DFT results

| Compound | Space group | Functional | Result |
|---|---|---|---|
| sodium lithium scandium telluride NaLiSc2Te4 | No. 160 | r²SCAN+rVV10 | cell volume (hexagonal axes, 24 atoms) 649.4 Å³ |
| SiCO4 | No. 20 | SevenNet-0+D3(BJ) (machine-learned potential) | cell volume (Z = 4) 243.7 Å³ |
| In2BaGe6As2 | No. 166 | r²SCAN | cell volume (hexagonal axes, 66 atoms) 1724 Å³ |
| MoSb2O6 | No. 42 | r²SCAN | cell volume (Z = 4) 522.0 Å³ |
| Eu-Hg-Sn compound EuHgSn | No. 186 | r²SCAN+rVV10 | cell volume 161.8 Å³; number of atoms in the cell 6 |
| titanium molybdenum silicide Ti3MoSi2 | No. 42 | MACE-MPA-0 (machine-learned potential) | cell volume (Z = 4) 360.4 Å³; volume per atom 15.02 Å³ |
| vanadium copper carbide V2CuC | No. 160 | GGA-PBEsol | cell volume (hexagonal axes) 133.9 Å³; number of atoms in the cell 12; volume per atom 11.16 Å³ |
| In4PAs3 | R3m | GGA-PBEsol | cell volume (hexagonal axes, 24 atoms) 660.4 Å³; volume per atom 27.52 Å³ |
| BaSrSb2As2 | Pm | r²SCAN+rVV10 | cell volume (6 atoms) 182.2 Å³ |
| Al3As2Sb | No. 119 | HSEsol | cell volume (12 atoms) 293.6 Å³; volume per atom 24.47 Å³ |
| Ca6N3I2Cl | P-3m1 | r²SCAN | cell volume 257.8 Å³; number of atoms in the cell 12 |
| Ca2TmTaO6 | Imm2 | r²SCAN | cell volume 282.0 Å³; number of formula units Z 2 |
| Pb5SSe4 | No. 160 | rMS-RPBEl | cell volume (hexagonal axes) 1176 Å³; number of formula units Z 3 |
| lanthanum yttrium titanium oxide LaYTi2O6 | No. 225 | MACE-MPA-0 (machine-learned potential) | cell volume 484.9 Å³; number of formula units Z 4; volume per atom 12.12 Å³ |
| K2HfF4BrCl | Cm | GGA-PBEsol | cell volume (18 atoms) 390.1 Å³ |
| Zr3CoNi2Al3 | P-62m | SevenNet-0 (machine-learned potential) | cell volume 143.9 Å³; number of atoms in the cell 9 |
| sodium calcium pyrophosphate (Na2CaP2O7) | No. 2 | r²SCAN | cell volume 315.1 Å³; number of formula units Z 2 |
| Fe6CoGe | P4/mmm | r²SCAN | cell volume 94.80 Å³; number of formula units Z 1 |
| ordered Ga0.5Al0.5Bi | No. 26 | MACE-MPA-0 (machine-learned potential) | cell volume (8 atoms) 264.3 Å³ |
| Ta-Al compound TaAl | No. 198 | r²SCAN+SOC | cell volume 136.8 Å³; number of formula units Z 4; volume per atom 17.10 Å³ |
| Ni4P3O12 | No. 122 | r²SCAN+U+rVV10 | cell volume 767.6 Å³; number of formula units Z 4 |
| cubic barium zirconate | No. 221 | PET-MAD-S 1.6 (machine-learned potential) | cell volume 74.22 Å³; number of formula units Z 1 |
| alpha-quartz germanium dioxide | No. 154 | SevenNet-l3i5 (machine-learned potential) | cell volume (9 atoms) 129.7 Å³; volume per atom 14.41 Å³ |
| ScZrRu2 | I4/mmm | r²SCAN | cell volume (8 atoms) 134.0 Å³ |